Simulation summary

compound & space group & system & experiment & functional & remark & result \\
\hline
Pr3InO & Pm-3m & (110) surface, ending in PrInO over 2 Pr & - & r2SCAN meta-GGA & - & vacuum work function 2.8 eV \\
Ba3RhO5 & P4/mbm & - & - & r2SCAN meta-GGA & - & ⟨V_Bader⟩(Ba) 23.4 Å3; ⟨V_Bader⟩(Rh) 17.0 Å3; ⟨V_Bader⟩(O) 14.8 Å3 \\
Cu3TaTe4 & P-43m & - & - & HSE06 hybrid DFT & - & calculated band-gap energy 1.7 eV \\
Cd3STe2 & Imm2 & - & - & DFT (PBEsol) & - & hole conductivity effective mass (directional harmonic mean) 0.150 m₀ \\
m-hafnium oxide & - & nitrogen interstitial defect paired with a titanium atom occupying a hafnium lattice site (N_i–Ti_Hf) & - & PBE0 & Ti_Hf–N_i can rearrange into a lower defect & charge-state transition level (3+/2+) referenced to the VBM 1.88 eV; charge-state transition level (2+/+) referenced to the VBM 2.28 eV; charge-state transition level (+/-) referenced to the VBM 3.05 eV \\
Ba0.492Sr0.508O & Fm-3m & chemically disordered alloy & - & r2SCAN meta-GGA & - & enthalpy of mixing 25.8 meV atom⁻¹; interaction parameter of mixing Ω_mix 0.207 eV per shared site; crystal density 5.54 g/cm³; departure of the cell volume from Vegard's law (positive if larger) 0.3 % \\
Li6TeO6 (lithium orthotellurate) & R-3 & conduction electrons & - & r2SCAN with spin–orbit coupling & - & Seebeck coefficient α for a doping density of 1e+18/cm³ at 900 K -572 μV K⁻¹; Seebeck coefficient α for a doping density of 1e+19/cm³ at 900 K -375 μV K⁻¹; Seebeck coefficient α for a doping density of 1e+20/cm³ at 900 K -188 μV K⁻¹ \\
rhombohedral lanthanum aluminate & R-3c & - & density = 6.51 g/cm³ (rhombohedral perovskite) & r2SCAN meta-GGA & - & energy above hull (E_hull) 0.0 meV atom⁻¹; E_coh per atom 6.83 eV per atom; crystal density 6.51 g/cm³ \\